Simulation summary

| compound | symmetry | method | result |
|---|---|---|---|
| copper(I) fluoride | Fm-3m | r2SCAN | unit-cell volume 90.80 Å³; number of formula units Z 4 |
| Ru4RhAl5 | P4/mmm | r2SCAN-L | unit-cell volume 133.7 Å³; number of formula units Z 1; volume per atom 13.37 Å³ |
| YScInN3 | P3m1 | PBE | unit-cell volume 78.19 Å³; number of formula units Z 1 |
| CsYCoS3 | Cmcm | r2SCAN+rVV10 | unit-cell volume 634.8 Å³; number of atoms in the cell 24 |
| InCsOS | Pmm2 | PBE | unit-cell volume (4 atoms) 111.4 Å³ |
| AgK3F4 | P63/mmc | PET-MAD-S 1.6 (machine-learned potential) | unit-cell volume 281.2 Å³; number of atoms in the cell 16; volume per atom 17.58 Å³ |
| copper | - | PBEsol | unit-cell volume 45.82 Å³; number of atoms in the cell 4 |
| Y2TeH4 | R-3m | AM05 | unit-cell volume (hexagonal axes) 279.4 Å³; number of atoms in the cell 21; volume per atom 13.30 Å³ |
| Ti5Co4Nb | P4/mmm | PBEsol | unit-cell volume (10 atoms) 135.5 Å³ |
| AlZn2AuTe4 | I-42m | r2SCAN | unit-cell volume (16 atoms) 468.6 Å³ |
| InAlPAs | Pmm2 | PBEsol | unit-cell volume 95.96 Å³; number of formula units Z 1; volume per atom 23.99 Å³ |
| Fe3Nb2Si | P63/mmc | r2SCAN | unit-cell volume 160.6 Å³; number of formula units Z 2; volume per atom 13.38 Å³ |
| HgCdTe2 | R3m | PBEsol | unit-cell volume (hexagonal axes, 12 atoms) 413.0 Å³; volume per atom 34.41 Å³ |
| Mn3Se2 | P4mm | MACE-MPA-0 (machine-learned potential) | unit-cell volume (Z = 1) 84.76 Å³; volume per atom 16.95 Å³ |
| CuRuZr4 | P4/mmm | revTPSS | unit-cell volume (Z = 1) 113.2 Å³; volume per atom 18.86 Å³ |
| AgAuMn | I4mm | PBEsol | unit-cell volume 95.59 Å³; number of formula units Z 2 |